Within SevenNet-0 (machine-learned potential), Li2H in P-3m1, no. 164 is found to have a unit cell volume of 35.87 Å³ and a number of formula units Z of 1.

Ta5TiC3N3 in Imm2 was studied in PET-OMat-S (machine-learned potential), where its cell volume V equals 282.6 Å³ and its number of formula units Z equals 2.

Cs2Pd3Se4 in Fmmm was studied in r²SCAN, where its unit-cell volume (36 atoms) equals 1065 Å³.

LiAg3La4 in Pmm2, no. 25 was studied in r²SCAN, where its cell volume V (Z = 1) equals 231.1 Å³.